Calculated properties

compound	space group	theory	result
K<sub>4</sub>SiO<sub>4</sub> (potassium orthosilicate)	C2/c	r²SCAN	unit cell volume (36 atoms) 634.0 Å³
Nd<sub>4</sub>Ni<sub>7</sub>In<sub>8</sub>	Cmmm	r²SCAN	unit cell volume (Z = 4) 1516 Å³
HfCu<sub>2</sub>Al<sub>5</sub>	I4/mmm	r²SCAN	unit cell volume 237.1 Å³; number of formula units Z 2; volume per atom 14.82 Å³
Fe<sub>4</sub>Ni<sub>15</sub>As	P4/mmm	r²SCAN	unit cell volume 218.8 Å³; number of atoms in the cell 20; volume per atom 10.94 Å³
ordered Sn<sub>0.25</sub>Si<sub>0.75</sub>O<sub>2</sub>	C2	GGA-PBEsol	unit cell volume 374.6 Å³; number of atoms in the cell 24; volume per atom 15.61 Å³
Ba<sub>2</sub>MgAs<sub>2</sub>	Cmc2<sub>1</sub>	GGA-PBEsol	unit cell volume (20 atoms) 631.0 Å³
Os<sub>4</sub>Ga	I4/m	r²SCAN	unit cell volume 140.8 Å³; number of atoms in the cell 10; volume per atom 14.08 Å³
Ca6Cu2AuBi3	Immm	BEEF-vdW	unit cell volume 677.4 Å³; number of atoms in the cell 24; volume per atom 28.22 Å³
Ti<sub>8</sub>Ru<sub>13</sub>Ge<sub>7</sub>	R3m	r²SCAN	unit cell volume (hexagonal axes, 84 atoms) 1168 Å³
Cu6FeTiSe8	P-42m	r²SCAN	unit cell volume (Z = 1) 347.7 Å³
CuAgV2O6	Immm	r²SCAN	unit cell volume (40 atoms) 392.6 Å³
GeSi	Pmma	r²SCAN	unit cell volume 171.2 Å³; number of formula units Z 4